{"formula": "SrY2Si3O10", "sg": "P-1", "case": "600 K", "xc": "r2SCAN meta-GGA", "κ_L along a [W m-1 K-1]": 2.0, "κ_L along b [W m-1 K-1]": 1.7, "c-axis lattice thermal conductivity [W m-1 K-1]": 1.9}
{"formula": "MgZn4O5", "sg": "P3m1", "case": "at 600 K", "xc": "r2SCAN meta-GGA", "κ_L along a [W m-1 K-1]": 16, "κ_L along b [W m-1 K-1]": 16, "c-axis lattice thermal conductivity [W m-1 K-1]": 8.5}
{"formula": "LaPaN2Te", "sg": "I4mm", "case": "600 K", "xc": "r2SCAN meta-GGA", "κ_L along a [W m-1 K-1]": 5.2, "κ_L along b [W m-1 K-1]": 5.2, "c-axis lattice thermal conductivity [W m-1 K-1]": 1.0}
{"formula": "Ca2SnO2S2", "sg": "C2/m", "case": "at 300 K", "xc": "r2SCAN meta-GGA", "κ_L along a [W m-1 K-1]": 3.4, "κ_L along b [W m-1 K-1]": 4.7, "c-axis lattice thermal conductivity [W m-1 K-1]": 3.4}
{"formula": "Ba2NiFe10Sn2O22", "sg": "P-3m1", "case": "300 K", "xc": "r²SCAN+U", "phonon thermal conductivity [W m-1 K-1]": 4.3, "monoisotopic lattice thermal conductivity [W m-1 K-1]": 4.4, "lattice thermal conductivity of a polycrystal with 100 nm grains [W m-1 K-1]": 3.0, "thermal diffusivity due to phonons [mm²/s]": 1.6, "heat capacity at constant volume (C_v) [MJ/(m³ K)]": 2.73, "heat-capacity-weighted anharmonic linewidth-to-frequency ratio in percent": 1.8}
{"formula": "CaZrGeO5", "sg": "P-1", "case": "at 600 K", "xc": "r2SCAN meta-GGA", "κ_L along a [W m-1 K-1]": 1.7, "κ_L along b [W m-1 K-1]": 1.9, "c-axis lattice thermal conductivity [W m-1 K-1]": 1.9}
{"formula": "CaSc2Te4", "sg": "P2/m", "case": "600 K", "xc": "r²SCAN+rVV10", "phonon thermal conductivity [W m-1 K-1]": 2.2, "monoisotopic lattice thermal conductivity [W m-1 K-1]": 2.2, "lattice thermal conductivity of a polycrystal with 100 nm grains [W m-1 K-1]": 1.8, "thermal diffusivity due to phonons [mm²/s]": 1.7, "heat capacity at constant volume (C_v) [MJ/(m³ K)]": 1.32, "heat-capacity-weighted anharmonic linewidth-to-frequency ratio in percent": 3.8}
{"formula": "Ca3Al2P4", "sg": "C2/c", "case": "300 K", "xc": "r2SCAN meta-GGA", "phonon thermal conductivity [W m-1 K-1]": 2.6, "monoisotopic lattice thermal conductivity [W m-1 K-1]": 2.6, "lattice thermal conductivity of a polycrystal with 100 nm grains [W m-1 K-1]": 1.9, "thermal diffusivity due to phonons [mm²/s]": 1.6, "heat capacity at constant volume (C_v) [MJ/(m³ K)]": 1.65, "heat-capacity-weighted anharmonic linewidth-to-frequency ratio in percent": 1.9}
{"formula": "Cs2SnGe3O9", "sg": "P6_3/m", "case": "300 K", "xc": "r2SCAN meta-GGA", "phonon thermal conductivity [W m-1 K-1]": 1.8, "monoisotopic lattice thermal conductivity [W m-1 K-1]": 1.9, "lattice thermal conductivity of a polycrystal with 100 nm grains [W m-1 K-1]": 1.5, "thermal diffusivity due to phonons [mm²/s]": 0.94, "heat capacity at constant volume (C_v) [MJ/(m³ K)]": 1.95, "heat-capacity-weighted anharmonic linewidth-to-frequency ratio in percent": 3.3}
{"formula": "D011 NiAl3", "case": "600 K", "xc": "r2SCAN meta-GGA", "remark": "metallic, and in good metals electrons carry most of the heat; by r2SCAN, their part is 53 W/(m K) at 300 K; the lattice part leaves out scattering by electrons, so may be too high", "phonon thermal conductivity [W m-1 K-1]": 2.9, "monoisotopic lattice thermal conductivity [W m-1 K-1]": 2.9, "lattice thermal conductivity of a polycrystal with 100 nm grains [W m-1 K-1]": 2.4, "thermal diffusivity due to phonons [mm²/s]": 1.0, "heat capacity at constant volume (C_v) [MJ/(m³ K)]": 2.80, "heat-capacity-weighted anharmonic linewidth-to-frequency ratio in percent": 3.3}
{"formula": "Pt2Mo-type VNi2", "case": "600 K", "xc": "r2SCAN meta-GGA", "remark": "metallic, and in good metals electrons carry most of the heat; by r2SCAN, their part is 51 W/(m K) at 300 K; the lattice part leaves out scattering by electrons, so may be too high", "κ_L along a [W m-1 K-1]": 18, "κ_L along b [W m-1 K-1]": 14, "c-axis lattice thermal conductivity [W m-1 K-1]": 12}
{"formula": "K2Zn3O4", "sg": "C2/c", "case": "at 300 K", "xc": "r2SCAN meta-GGA", "κ_L along a [W m-1 K-1]": 2.1, "κ_L along b [W m-1 K-1]": 2.3, "c-axis lattice thermal conductivity [W m-1 K-1]": 3.5}